HfVCoSi2 (I-4m2, no. 119) | r2SCAN (remark: doubtful: it relaxed to a cell whose proportions differ from the given one's by over 8%) | DOS within ~0.2 eV of EF: 0.743 states/eV per atom | DOS spin polarization near EF: -0.21 % | maximum atom-resolved spin moment: 2.492 μB | orbital magnetic moment of the most magnetic element: -0.057 μB
MnCuS2 (R-3m, no. 166), cell parameters taken from MnPdS2 | PBEsol | DOS within ~0.2 eV of EF: 0.433 states/eV per atom | average band velocity magnitude at EF: 3.135 10⁵ m/s | DOS spin polarization near EF: -2.00 % | maximum atom-resolved spin moment: 2.015 μB | orbital magnetic moment of the most magnetic element: 0.014 μB
CSi3 (R-3m, no. 166) | HSE06 | DOS within ~0.2 eV of EF: 0.130 states/eV per atom
V3Sb2 (R-3m, no. 166) | r2SCAN | DOS within ~0.2 eV of EF: 0.796 states/eV per atom
Co2Cu5 (R-3m, no. 166), (11-20) face, d_slab = 6.2 Å | PBEsol | DOS within ~0.2 eV of EF: 0.600 states/eV per atom | DOS spin polarization near EF: -46.01 % | maximum atom-resolved spin moment: 1.841 μB
Ta3MoSi2 (Fmm2, no. 42) | rSCAN | DOS within ~0.2 eV of EF: 0.731 states/eV per atom
Hf4GaAlN2 (P-6m2, no. 187) | OFR2 | DOS within ~0.2 eV of EF: 0.309 states/eV per atom
MgAgCu2 (I4/mmm, no. 139), (100) face, d_slab = 5.8 Å | r²SCAN+SOC | DOS within ~0.2 eV of EF: 0.338 states/eV per atom
Co2PtPdSi2 (P4mm, no. 99), +2.25% [110] uniaxial strain, lateral dimensions fixed | vdW-DF-cx | DOS within ~0.2 eV of EF: 0.803 states/eV per atom | strain energy: 6.249 meV atom⁻¹ | axial stress under uniaxial loading (tensile positive): 6.934 GPa
NiAlGe (P4/nmm) | r²SCAN+rVV10 | DOS within ~0.2 eV of EF: 0.332 states/eV per atom
Zr2TiPtSi4 (Pm), on the lattice of Zr2TiNiSi4 | HSE06 (remark: doubtful: the average over energy may be far from the value at the Fermi level itself, and can even change the other way) | DOS within ~0.2 eV of EF: 0.346 states/eV per atom
Zr2PdGa (P4/mmm, no. 123) | PBEsol | DOS within ~0.2 eV of EF: 0.685 states/eV per atom | Hill-averaged shear modulus GH: 49.55 GPa | modulus of elasticity (Hill average): 132.0 GPa | elastic stiffness c11: 167.3 GPa | elastic stiffness c12: 93.87 GPa | elastic stiffness c13: 118.3 GPa
HfPd3 (R-3m, no. 166), (0001) face, d_slab = 4.6 Å | r2SCAN | DOS within ~0.2 eV of EF: 0.556 states/eV per atom
Nb2V3Mo (R-3m, no. 166), biaxially strained by -3% in the (0001) plane | PBEsol (remark: doubtful: the average over energy may be far from the value at the Fermi level itself, and can even change the other way) | DOS within ~0.2 eV of EF: 0.726 states/eV per atom
Mo2CSi (P6_3/mmc, no. 194) | PBEsol | DOS within ~0.2 eV of EF: 0.586 states/eV per atom
ReRu3 (P6_3/mmc, no. 194) | PBEsol (remark: doubtful) | DOS within ~0.2 eV of EF: 0.682 states/eV per atom
L12 TiIr3, biaxially strained by +2% in the (111) plane | PBEsol | DOS within ~0.2 eV of EF: 0.709 states/eV per atom | average band velocity magnitude at EF: 4.691 10⁵ m/s | strain energy: 24.54 meV atom⁻¹ | average of the two in-plane principal stresses (tension taken as positive): 13.21 GPa
anti-ThCr2Si2-type La2BiO2 | r2SCAN | DOS within ~0.2 eV of EF: 0.154 states/eV per atom
Hf4RhAu (P4/mmm, no. 123) | LDA | DOS within ~0.2 eV of EF: 0.527 states/eV per atom
PtIr2Cu3 (P-6m2, no. 187) | r²SCAN+SOC | DOS within ~0.2 eV of EF: 0.931 states/eV per atom
Hf2VAl (P4/mmm), on the lattice of Hf2VIn | TASK (remark: doubtful: the cells may be in different spin or electronic states, so their differences needn't come from the stated change) | DOS within ~0.2 eV of EF: 0.344 states/eV per atom | average band velocity magnitude at EF: 4.164 10⁵ m/s
BaCaAu2Ag2 (P-3m1) | HSE06 | DOS within ~0.2 eV of EF: 0.283 states/eV per atom | Hill-averaged shear modulus GH: 18.20 GPa | modulus of elasticity (Hill average): 48.26 GPa | elastic stiffness c11: 89.01 GPa | elastic stiffness c12: 56.41 GPa | elastic stiffness c13: 23.65 GPa
MnRh2Ga (Fm-3m, no. 225), uniaxial [001] strain of +0.75% | r²SCAN+rVV10 | DOS within ~0.2 eV of EF: 0.588 states/eV per atom | average band velocity magnitude at EF: 3.108 10⁵ m/s | DOS spin polarization near EF: 64.50 % | maximum atom-resolved spin moment: 3.820 μB | strain energy: 0.434 meV atom⁻¹ | axial stress under uniaxial loading (tensile positive): 1.383 GPa
Ba2Pt2RhAuB4 (C222) | r2SCAN | DOS within ~0.2 eV of EF: 0.309 states/eV per atom
Ti2CrCoPt2Al2 (Pmmm) | PBEsol | DOS within ~0.2 eV of EF: 0.453 states/eV per atom | DOS spin polarization near EF: 13.76 % | maximum atom-resolved spin moment: 0.731 μB
Li7Al (P-1, no. 2) | LDA | DOS within ~0.2 eV of EF: 0.388 states/eV per atom | Hill-averaged shear modulus GH: 13.47 GPa | modulus of elasticity (Hill average): 34.08 GPa | Poisson's ratio (Hill): 0.265 | aggregate compressional wave velocity VP: 6.763 km/s | polycrystalline transverse sound velocity: 3.822 km/s
Zr5In3 (Cmmm) | PBEsol | DOS within ~0.2 eV of EF: 0.880 states/eV per atom | Hill-averaged shear modulus GH: 39.96 GPa | modulus of elasticity (Hill average): 106.0 GPa | Poisson's ratio (Hill): 0.326 | aggregate compressional wave velocity VP: 4.472 km/s | polycrystalline transverse sound velocity: 2.273 km/s
MnP-type nickel monosilicide, uniaxial [010] strain of +1.5% | SOGGA | DOS within ~0.2 eV of EF: 0.242 states/eV per atom | strain energy: 0.970 meV atom⁻¹ | axial stress under uniaxial loading (tensile positive): 1.806 GPa
C54 titanium digermanide (Fddd, no. 70), uniaxial [100] strain of +1% | PBEsol | DOS within ~0.2 eV of EF: 0.355 states/eV per atom | strain energy: 0.970 meV atom⁻¹ | axial stress under uniaxial loading (tensile positive): 2.111 GPa
Nb3V3AlSn (R3) | OFR2 | DOS within ~0.2 eV of EF: 1.404 states/eV per atom
Ag3Cu (I4/mmm, no. 139) | PBEsol+SOC | DOS within ~0.2 eV of EF: 0.283 states/eV per atom
Y3Au2In (P4/mmm, no. 123), biaxially strained by +1% in the (100) plane | HSE06 | DOS within ~0.2 eV of EF: 0.458 states/eV per atom | strain energy: 2.322 meV atom⁻¹ | average of the two in-plane principal stresses (tension taken as positive): 1.538 GPa